Simulation summary

Q: What does r²SCAN give for cubic YPt4Zn (#216)?
A: The states at Fermi level with spin-orbit coupling is 0.40 per eV per atom and the cohesive energy with spin-orbit coupling is 5.15 eV/atom.

Q: What does r²SCAN give for tetragonal CrMnPt14 (#123)?
A: The states at Fermi level with spin-orbit coupling is 1.16 per eV per atom and the cohesive energy with spin-orbit coupling is 5.13 eV/atom.

Task: estimate the r²SCAN result for Li4Pu3HfS8 (R-3m).
Answer: states at Fermi level with spin-orbit coupling 0.71 per eV per atom

Q: What does r²SCAN give for triclinic Am4Se7S (#1)?
A: The states at Fermi level with spin-orbit coupling is 1.13 per eV per atom.